Computed values

## chalcopyrite CuInSe₂ (space group I4̄2d, tetragonal)
PBEsol results
unit-cell volume: 385.6 Å³
number of formula units Z: 4
volume per atom: 24.10 Å³